DFT results

## caesium hexafluorobismuthate (R-3), tin on the bismuth site (Sn_Bi), at the allowed chemical potentials that minimize its formation energy
r2SCAN with HSE06 band edges results
remark: further charges may be stable
defect formation energy at mid-gap: 0.96 eV

## Al4GeO8 (C2/m), Cl on O's site, site 4i at 0.44 0 0.08, in the growth that favours it most
r2SCAN with HSE06 band edges results
defect formation energy at mid-gap: 2.00 eV

## BaTb₂S₄ (Pnma), hydrogen interstitial (Hᵢ), at the allowed chemical potentials that minimize its formation energy
r2SCAN+rVV10 with HSE06 band edges results
defect formation energy at mid-gap: 1.24 eV

## Mg₅Se₄S (Immm), magnesium self-interstitial (Mgᵢ), at the allowed chemical potentials that minimize its formation energy
r2SCAN with HSE06 band edges results
remark: further charges may be stable
defect formation energy at mid-gap: 1.41 eV

## PZT 20/80 (Cmm2), hydrogen interstitial (Hᵢ), at the allowed chemical potentials that minimize its formation energy
r2SCAN with HSE06 band edges results
defect formation energy at mid-gap: 0.86 eV

## LiGaSi₂O₆ clinopyroxene (C2/c), lithium vacancy (V_Li), at the allowed chemical potentials that minimize its formation energy
r2SCAN with HSE06 band edges results
remark: further charges may be stable; The perfect crystal gains by a distortion that a defect or a carrier set off in another calculation, so it is probably unstable at 0 K, and these numbers are for the undistorted form
defect formation energy at mid-gap: 0.25 eV

## AgMoO2(PO4) (P21/c), S on O's site, site 4e at 0.04 0.16 0.76, in the growth that favours it most
r2SCAN with HSE06 band edges results
defect formation energy at mid-gap: 1.32 eV

## lead zirconate titanate 50/50 (R3m), molybdenum on the lead site (Mo_Pb), under growth conditions most conducive to the defect, on the 3a site at (0, 0, 0)
r2SCAN with HSE06 band edges results
defect formation energy at mid-gap: 2.61 eV